Calculated properties

At the WC level, MoTe2F (R-3m, rhombohedral) (lattice fixed to that of CrTe2F) shows a net moment of 0.26 μB per atom.
According to r2SCAN+rVV10, CsTlI4 (P2_1/c, monoclinic) has a vibrational free energy (50 K) of 7 meV/atom, a vibrational free energy (100 K) of -7 meV/atom, a vibrational free energy (200 K) of -52 meV/atom, a vibrational free energy (298 K) of -110 meV/atom, a vibrational free energy (600 K) of -330 meV/atom and a vibrational free energy (1000 K) of -682 meV/atom.
At the r²SCAN level, InTa(PO4)2(SO4) (Cc, monoclinic) shows a mean Bader charge (In) of 2.19 e, a mean Bader charge (Ta) of 3.15 e, a mean Bader charge (P) of 3.91 e, a mean Bader charge (S) of 4.16 e and a mean Bader charge (O) of -1.44 e.
According to r2SCAN+rVV10 shifted to the HSE06 gap, ordered Hg0.5Cd0.5Te (P3m1, trigonal) has a refractive index at long wavelengths of 3.07, an electronic permittivity of 9.44, a refractive index at 589 nm of 3.19, a birefringence at long wavelengths of 0.083, a birefringence at 589 nm of 0.001 and an onset of direct absorption at 1 per μm of 0.66 eV.
At the r2SCAN and r2SCAN+rVV10 level, GaAlSb2 (P-4m2) (remark: signs depend on the cell's orientation) shows an electrons' part of the Pockels coefficient (r51) of 4.18 pm/V and an electrons' part of the Pockels coefficient (r13) of 4.17 pm/V.
According to HISS, the (10-10) surface of BaRhPt2Ga4 (R-3m) (4.9 Å film) (remark: doubtful: it includes the strain energy of another functional's geometry) has a surface energy of 1.14 J/m².
At the r2SCAN with HSE06 band edges level, a vacancy on the Mg sublattice in MgAl2TiO6 (R3, rhombohedral) (at the allowed chemical potentials that minimize its formation energy) shows a formation energy with Fermi level in mid gap of 1.83 eV.
At the r²SCAN level, Ti12CuGa3 (P4/mmm) shows a largest spin moment within a sphere of 0.79 μB.
According to r²SCAN, VBO4 (I-4, tetragonal) has an electrons per atom (filled shells, V 3d) of 2.9, a band centre from the valence band top (filled shells, V 3d) of -3.42 eV, an electrons per atom (filled shells, B 2p) of 0.9, a band centre from the valence band top (filled shells, B 2p) of -5.19 eV, an electrons per atom (filled shells, O 2p) of 4.8 and a band centre from the valence band top (filled shells, O 2p) of -2.60 eV.
At the LDA (VWN) level, CaMgZnAl (F-43m, cubic) (at a pressure of 1.5 GPa) shows a density of states within about 0.2 eV of the Fermi level of 0.310 states/eV per atom and a mean Fermi velocity of 9.110 10⁵ m/s.
According to r²SCAN, CaZnPF (P4/nmm) has a rms displacement at 298 K (Ca, c) of 0.099 Å, a rms displacement at 298 K (Ca, perpendicular to c) of 0.095 Å, a rms displacement at 298 K (Zn, c) of 0.111 Å, a rms displacement at 298 K (Zn, perpendicular to c) of 0.093 Å, a rms displacement at 298 K (P, c) of 0.090 Å and a rms displacement at 298 K (P, perpendicular to c) of 0.088 Å.
According to r²SCAN, PdAu5Ga4 (C2/m) has a mean Bader charge (Pd) of -0.60 e, a mean Bader charge (Au) of -0.44 e and a mean Bader charge (Ga) of 0.70 e.